Simulation summary

Fe3N in P6322; GGA-PBEsol; total magnetic moment: 5.82 μB per formula unit
Zn2MgBa in No. 62; r²SCAN; total magnetic moment: 0.00 μB per formula unit
RuRa2H6 in No. 225; r²SCAN; total magnetization: 0.00 μB per formula unit
ThZnO3 in No. 62; r²SCAN; magnetic moment: 0.00 μB per formula unit
Mg2SrSe3 in No. 164; r2SCAN+rVV10; magnetic moment: 0.00 μB per formula unit
Ni3Pd in No. 166; DFT-LDA; total magnetic moment: 2.15 μB per formula unit
LiCs2PO4 in No. 36; r²SCAN; magnetic moment per formula unit: 0.00 μB
Cr3MgLiO7 in No. 11; PBE+U (remark: another spin order may be lower); total magnetic moment per formula unit: 7.00 μB